Calculated properties

When Tl (P63/mmc) is measured, the bulk modulus is 35.9 GPa (300 K). Within r2SCAN meta-GGA, Tl [Im-3m] is found to have a bulk modulus of 32 GPa.

tetragonal HfTi2Ru3 [P4/mmm] was studied in HSE06 hybrid DFT, where its computed band gap equals 0.0 eV.

trigonal CaAl2Ge2O8 [P-3] was studied in r2SCAN meta-GGA, where its static dielectric constant equals 7.

Within r2SCAN meta-GGA, Ca2NiAu3Ga4 [P-4m2] is found to have a mean Bader charge (Ca) of 1.45 e, a mean Bader charge (Ni) of -0.31 e, a mean Bader charge (Au) of -1.23 e and a mean Bader charge (Ga) of 0.27 e.

Within mBEEF, rhombohedral Ga2NAs [R3m] is found to have a computed band gap of 0.0 eV.

A sheet of CuC2NH2Br [P-1] (2 layers) was studied in TASK, where its computed band gap equals 1.1 eV.

Within r2SCAN meta-GGA, tetragonal Rh2FeIn [P4/mmm] is found to have a plasma frequency of 2.88 eV, a rms Fermi velocity of 3.71 ×10⁵ m/s, a resistivity times mean free path of 24.0 ×10⁻¹⁶ Ω m², a lowest plasma frequency of 2.71 eV, a highest plasma frequency of 3.21 eV and a resistivity times mean free path along best axis of 20.2 ×10⁻¹⁶ Ω m².

monoclinic ZrTaC [C2/m] was studied in r2SCAN meta-GGA, where its mean Bader basin volume (Zr) equals 14.4 Å³, its mean Bader basin volume (Ta) equals 19.1 Å³ and its mean Bader basin volume (C) equals 12.6 Å³.

hexagonal URuSn [P-62m] was studied in r2SCAN meta-GGA, where its states at Fermi level with spin-orbit coupling equals 0.61 per eV per atom.

η-carbide W6Fe6C was studied in r2SCAN meta-GGA, where its states at the Fermi level per eV per atom of its element (W 5d) equals 0.62, its states at the Fermi level per eV per atom of its element (Fe 3d) equals 0.53 and its states at the Fermi level per eV per atom of its element (C 2p) equals 0.042.

Within HSE06 hybrid DFT, TlV2(P2O7)2 [P-1] is found to have a sizes of the largest moments within atomic spheres (V) of 1.55 μB.

hexagonal La2Co2I [P-6m2] was studied in HISS, where its density of states within about 0.2 eV of the Fermi level equals 0.509 states/eV per atom.

tetragonal Hg2GeTe4 [I-4] was studied in MACE-MPA-0 (machine-learned potential), where its shear modulus (Hill average) equals 11.65 GPa, its Young's modulus (Hill average) equals 29.15 GPa, its elastic constant C11 equals 29.84 GPa, its elastic constant C12 equals 15.85 GPa, its elastic constant C13 equals 14.16 GPa and its elastic constant C33 equals 28.18 GPa.

triclinic Li3Ga(BO3)2 [P-1] was studied in a learned potential, on slabs that it relaxed and DFT didn't, where its mean surface energy of the equilibrium shape, from slabs that a learned potential relaxed and DFT didn't equals 0.58 J/m², its share of the equilibrium shape on its main form of face, from slabs that a learned potential relaxed and DFT didn't equals 54 %, its flatness of the equilibrium shape, from slabs that a learned potential relaxed and DFT didn't equals 1.91, its elongation of the equilibrium shape, from slabs that a learned potential relaxed and DFT didn't equals 1.71 and its sphericity of the equilibrium shape, from slabs that a learned potential relaxed and DFT didn't equals 0.74.

Within G0W0 from r²SCAN, LiMg3InO5 [Cmcm] is found to have a computed excess of the least direct gap over the band gap by G0W0, before the exciton of 0.66 eV.

tetragonal NaLaRhH5 [P4/nmm] was studied in r²SCAN + spin-orbit coupling, where its valence spin splitting equals 0.00 meV, its valence spin splitting coefficient α equals 0.00 eV Å, its conduction spin splitting equals 0.00 meV and its conduction spin splitting coefficient α equals 0.00 eV Å.

SrCaZn2O4 [P21/c] (temperature: 300, mass of: Ca, mass: 173.0) was studied in Boltzmann equation in r²SCAN, with Ca's mass set to 173, where its mean lattice thermal conductivity at 300 K by the Boltzmann equation in r2SCAN, with one element's mass changed equals 2.08 W/(m K), its lattice thermal conductivity in its best direction at 300 K by the Boltzmann equation in r2SCAN, with one element's mass changed equals 2.50 W/(m K), its lattice thermal conductivity in its worst direction at 300 K by the Boltzmann equation in r2SCAN, with one element's mass changed equals 1.77 W/(m K), its ratio of the best direction's lattice thermal conductivity to the worst's at 300 K by the Boltzmann equation in r2SCAN, with one element's mass changed equals 1.42, its mean lattice thermal conductivity with one isotope of each element at 300 K by the Boltzmann equation in r2SCAN, with one element's mass changed equals 2.09 W/(m K) and its mean width of the phonons, as a share of their frequency, at 300 K by the Boltzmann equation in r2SCAN, with one element's mass changed equals 4.12 %.

tetragonal Ta3Mn [P4/mmm] was studied in r2SCAN meta-GGA, where its interband ε2 (3 eV) equals 22 and its interband ε2 (5 eV) equals 13.

monoclinic Li5TaO5 [C2/m] was studied in derived from HSE06, and from the study of self-trapping (r²SCAN, with the carrier's self-interaction removed), with any spin-orbit correction, where its computed band gap, with any spin-orbit shift, less the depth of the self-trapped electron's level equals 4.35 eV.

Within r²SCAN with the coupling to phonons, orthorhombic Ti6SiC4 [Cmcm] is found to have a Sommerfeld coefficient γ in r2SCAN of 9.82 mJ/(mol K²).

Measurements on ReB2 (hexagonal, P63/mmc) find a density of 12.68 g/cm³ (theoretical density). hexagonal ReB2 [P6_3/mmc] was studied in r2SCAN meta-GGA, where its density equals 12.65 g/cm³, its energy above competing phases equals 41 meV/atom, its cohesive energy equals 7.06 eV/atom and its states at Fermi level equals 0.26 per eV per atom.

Within r²SCAN+rVV10, CrSnV3Te8 [R3m] is found to have a sizes of spin moments (with spin-orbit coupling, Cr) of 3.19 μB, a sizes of spin moments (with spin-orbit coupling, V) of 2.01 μB, a sizes of spin moments (with spin-orbit coupling, Te) of 0.13 μB and a net spin moment (with spin-orbit coupling) of 8.85 μB per formula unit.

Si substituting for Mg in Mg2VO4 [Fd-3m] (1 in 8) was studied in r2SCAN meta-GGA, where its substitution energy equals 1.0 eV.

monoclinic Sc2In3UTe6 [C2/m] was studied in r²SCAN+rVV10, where its states at the Fermi level per eV per atom of its element (Sc 3d) equals 0.12, its states at the Fermi level per eV per atom of its element (In 5s) equals 0.004, its states at the Fermi level per eV per atom of its element (In 5p) equals 0.003, its states at the Fermi level per eV per atom of its element (U 6d) equals 0.097, its states at the Fermi level per eV per atom of its element (U 5f) equals 0.012 and its states at the Fermi level per eV per atom of its element (Te 5s) equals 0.001.